Formula	Space group	Theory	Remark	Result
W3O6(P2O7)	P-62m	DFT-PBEsol	-	volume of the conventional unit cell (Z = 2) 510.5 Å³; volume per atom 14.18 Å³
GeSeTe	C2/m, #12	rVV10	-	volume of the conventional unit cell (Z = 4) 338.4 Å³
Sr2Au2BiAs	P-6m2, #187	r²SCAN+rVV10	-	volume of the conventional unit cell 161.6 Å³; number of atoms in the cell 6
Cu2TlAlS4	I-4, #82	DFT-PBEsol	-	volume of the conventional unit cell 317.3 Å³; number of atoms in the cell 16
γ-titanium monoaluminide	P4/mmm, #123	DFT (r2SCAN)	-	volume of the conventional unit cell 32.18 Å³; number of formula units Z 1
lead hexafluorozirconate (PbZrF6)	Cmme, #67	DFT (r2SCAN)	-	volume of the conventional unit cell 451.8 Å³; number of atoms in the cell 32
Sn(PF6)2	Fd-3m, #227	HSE06+D3	-	volume of the conventional unit cell 4049 Å³; number of atoms in the cell 240
Gd14Pb3P12	R3, #146	PBE+U	-	volume of the conventional unit cell (hexagonal axes, 87 atoms) 2118 Å³
body-centered cubic molybdenum	-	DFT (r2SCAN)	-	volume of the conventional unit cell (2 atoms) 31.25 Å³
Ti3SiB	Cmcm, #63	DFT (LDA)	-	volume of the conventional unit cell 269.8 Å³; number of atoms in the cell 20
Hf2Si	P63/mmc	DFT (r2SCAN)	-	volume of the conventional unit cell (6 atoms) 109.2 Å³
Rb3LaAs2O6	P-3m1	DFT (r2SCAN)	-	volume of the conventional unit cell 239.6 Å³; number of atoms in the cell 12
Ag2MgSiTe4	I-42m, #121	SevenNet-l3i5 (machine-learned potential)	-	volume of the conventional unit cell 514.4 Å³; number of atoms in the cell 16
HfCoGe2Si2	R3m, #160	SevenNet-l3i5 (machine-learned potential)	-	volume of the conventional unit cell (hexagonal axes) 298.5 Å³; number of formula units Z 3
LaTaO4	P-4m2	AM05	-	volume of the conventional unit cell 74.20 Å³; number of formula units Z 1
tetragonal lead titanium oxide	P4mm, #99	MACE-MPA-0 (machine-learned potential)	doubtful: it relaxed to a cell whose proportions differ from the given one's by over 8%	volume of the conventional unit cell (5 atoms) 72.17 Å³